Simulation summary

According to HSE06 + spin-orbit coupling, n-type conduction in clausthalite (PbSe) has a thermoelectric power at 300 K and a carrier density of 1e+18 cm⁻³ of -244 μV/K, a thermoelectric power at 300 K and a carrier density of 1e+19 cm⁻³ of -110 μV/K and a thermoelectric power at 300 K and a carrier density of 1e+20 cm⁻³ of -46 μV/K.

At the r2SCAN + spin-orbit coupling level, mobile holes (h⁺) in NiSi3P4 (I-42m, #121) (remark: The undoped crystal's own electrons and holes change the coefficient by 10 μV/K or more up to 10¹⁹ per cm³ at 600 K and up to 10²⁰ at 900 K, and the second set's often at heavier doping and lower temperature too. Those values hang on the gap, and on giving electrons and holes the same relaxation time. r2SCAN usually makes a gap too narrow. HSE06 gives these bands a gap of 0.90 eV) shows a thermoelectric power at 300 K and a carrier density of 1e+18 cm⁻³ of 497 μV/K, a thermoelectric power at 300 K and a carrier density of 1e+19 cm⁻³ of 303 μV/K, a thermoelectric power at 300 K and a carrier density of 1e+20 cm⁻³ of 141 μV/K and a thermoelectric power at 300 K and a carrier density of 1e+21 cm⁻³ of 68 μV/K.